Computed values

At the DFT-r2SCAN level, Ta2NbRu [P4/mmm] shows an absolute value of the nuclear quadrupole coupling constant of niobium of 76.9 MHz, a highest zero-field quadrupole resonance frequency of the Nb nuclei of 12.8 MHz, a ruthenium electric field gradient (Vzz) of -7.63 ×10²¹ V/m², a quadrupole asymmetry parameter for ruthenium of 0.00, an absolute value of the nuclear quadrupole coupling constant of ruthenium of 84.9 MHz and a highest zero-field quadrupole resonance frequency of the Ru nuclei of 25.5 MHz.
At the DFT-HSE06 level, a (1 0 0)-oriented surface of La3AuAg3 [#44] (film thickness 9.3 Å) (remark: doubtful: it includes the strain energy of another functional's geometry) shows a specific surface energy of 0.83 J/m2.
At the DFT-r2SCAN level, CsVO(SO4)2 [#14] shows a single-crystal elastic constant C46 of 2.0 GPa.
According to PET-OMAD-S (machine-learned potential), a Si_{Nb}^{0} center (site 1 of 3) in Nb10Si6C [#162] (34-atom supercell, elemental reference states) has a ΔEf of 1.29 eV.